Mn4O7F (Cc) by r²SCAN+U → formation energy -1.9 eV atom⁻¹
Ag2PoI4 (I4/m, tetragonal) by r²SCAN+rVV10 shifted to the HSE06 gap → refractive index in the long-wavelength limit 2.55, high-frequency dielectric constant 6.50, refractive index at 589 nm 2.84, double refraction at long wavelengths 0.531, birefringence at 589 nm 0.772, absorption threshold for vertical transitions at α = 1 μm⁻¹ 2.53 eV